half-Heusler ThRhSb | MACE-MPA-0 (machine-learned potential) | cell volume V (12 atoms): 299.1 Å³ | volume per atom: 24.92 Å³